Simulation summary

formula; symmetry; method; remark; result
MoNiSi; #216; DFT-PBEsol; another spin order may be lower; magnetic moment 1.33 μB/formula unit
Li2PaSnCl8; P-1; r²SCAN+rVV10; -; total magnetization per formula unit 1.00 Bohr magnetons
Fe2RuTa; #216; DFT-r2SCAN; -; magnetic moment 4.95 μB/formula unit
Sc2Se5Sr2; #2; DFT-r2SCAN; -; magnetic moment 0.00 μB per formula unit
Li2BaMg4; I4/mmm; DFT-r2SCAN; -; magnetic moment 0.00 μB/formula unit
NbSbTc; #216; DFT-PBE; -; magnetic moment 0.00 μB per formula unit
HfZnSi; I4/mmm; DFT (LDA); -; total magnetic moment per formula unit 0.00 μB
Co3Ni4Pt; #8; HISS; another spin order may be lower; total spin moment 9.83 μB per formula unit
BaCoF4; #36; r²SCAN+U; -; total spin moment 0.00 μB/formula unit
AgLi2P; #194; DFT-r2SCAN; -; total spin moment 0.00 μB per formula unit
alpha-germanium monosulfide; -; r²SCAN+rVV10; -; total magnetization per formula unit 0.00 Bohr magnetons
F5MnRb2; #123; rSCAN; other calculations of this phase find no net moment; total magnetic moment per formula unit 4.0 μB
orthorhombic iridium monosilicide; -; revTPSS; -; magnetic moment 0.00 μB/formula unit
O4S2Zr3; #164; DFT-r2SCAN; -; net magnetic moment 0.00 μB/formula unit
Pt2S6V; #12; rVV10; another spin order may be lower; magnetic moment 1.00 μB/formula unit
MnFeSb2O6; Cm; DFT-PBE; another spin order may be lower; total spin moment 8.35 μB/formula unit